Compound	Space group	Theory	Unit cell volume (Z = 1) [Å³]
TaW3	P2/m	r2SCAN	65.22